DFT results

We ran PET-OMAD-S (machine-learned potential) on cubic HfVW2 [F-43m, #216] and found that its cell volume V is 256.7 Å³ and its number of atoms in the cell is 16. We ran r²SCAN on monoclinic NbNi6Zn5 [P2/m, #10] and found that its volume of the unit cell (Z = 1) is 144.8 Å³. We ran r²SCAN on cubic LiAu4Sn [F-43m, #216] and found that its cell volume V (24 atoms) is 473.9 Å³ and its volume per atom is 19.74 Å³. We ran PBEsol on trigonal La10ZnAgPb6 [P-31m, #162] and found that its volume of the unit cell (18 atoms) is 554.4 Å³ and its volume per atom is 30.80 Å³.